Calculated properties

crystal	space group	theory	result
AgCdY10	Pmmm	GGA-PBEsol	unit cell volume (12 atoms) 344.5 Å³
Ta2N	Pnnm	GGA-PBE	unit cell volume (Z = 2) 80.70 Å³
Hg3Au	Pm-3m	PBE+D3(BJ)	unit cell volume 84.71 Å³; number of formula units Z 1; volume per atom 21.18 Å³
V2WTaGe2	P4mm	DFT-LDA	unit cell volume 85.25 Å³; number of atoms in the cell 6
AlGa2ScO6	Cm	MACE-MPA-0 (machine-learned potential)	unit cell volume 225.6 Å³; number of formula units Z 2
Sc4AlN5	R-3m	GGA-PBEsol	unit cell volume (hexagonal axes, 30 atoms) 318.6 Å³
PbAg6F12	R-3	r2SCAN meta-GGA	unit cell volume (hexagonal axes) 875.5 Å³; number of atoms in the cell 57
Ni3Al4	C2/m	EAM (force field)	unit cell volume (14 atoms) 194.6 Å³; volume per atom 13.90 Å³
HgNa2Br4	Cmmm	SCAN	unit cell volume (Z = 2) 406.6 Å³
TiVCAs	P-6m2	r2SCAN meta-GGA	unit cell volume 99.76 Å³; number of formula units Z 2
BeHg3S4	R-3	r²SCAN+rVV10	unit cell volume (hexagonal axes, Z = 6) 972.5 Å³; volume per atom 20.26 Å³
CuLiAg2Lu4S8	Cm	PET-MAD-S 1.6 (machine-learned potential)	unit cell volume (32 atoms) 677.9 Å³
MoRa2O4	Pnma	r²SCAN+U	unit cell volume (28 atoms) 546.8 Å³; volume per atom 19.53 Å³
AlGaIn2Sb4	P-4m2	BEEF-vdW	unit cell volume 271.2 Å³; number of formula units Z 1
LiTlGe	P63mc	PW91	unit cell volume (6 atoms) 137.2 Å³
Al2NbTi5C4	P3m1	r2SCAN meta-GGA	unit cell volume (Z = 1) 153.4 Å³
In2S3	I41/amd	r²SCAN+rVV10	unit cell volume 1895 Å³; number of formula units Z 16
SnGaO3Cl	R-3	r²SCAN+rVV10	unit cell volume (hexagonal axes) 713.5 Å³; number of atoms in the cell 36; volume per atom 19.82 Å³
Mo6GaBi	Pm-3	GGA-PBE	unit cell volume 131.5 Å³; number of formula units Z 1
CdMgS2	Pna2_1	PET-OMat-S (machine-learned potential)	unit cell volume (16 atoms) 393.1 Å³
Zn5Ca	P6/mmm	r2SCAN meta-GGA	unit cell volume (Z = 1) 101.9 Å³
GaMgBa	P4/nmm	r2SCAN meta-GGA	unit cell volume (6 atoms) 183.7 Å³
MnLiSb	F-43m	r²SCAN+rVV10	unit cell volume (12 atoms) 265.3 Å³
NbGe3	I4/mmm	GGA-PBEsol	unit cell volume 134.3 Å³; number of atoms in the cell 8; volume per atom 16.79 Å³